{"formula": "Ni3Al", "sg": "Fm-3m, no. 225", "xc": "OFR2", "cell volume [Å³]": 175.2, "number of formula units Z": 4}
{"formula": "TlGaSeTe", "sg": "Fmmm, no. 69", "xc": "MACE-MPA-0 (machine-learned potential)", "cell volume (Z = 8) [Å³]": 982.4, "volume per atom [Å³]": 30.70}
{"formula": "CdZnTeSe", "sg": "R3m, no. 160", "xc": "r²SCAN+rVV10", "unit cell volume (hexagonal axes) [Å³]": 339.0, "number of atoms in the cell": 12, "volume per atom [Å³]": 28.25}
{"formula": "Re2Al", "sg": "I4/mmm, no. 139", "xc": "GGA-PBEsol", "unit cell volume [Å³]": 84.57, "number of atoms in the cell": 6, "volume per atom [Å³]": 14.09}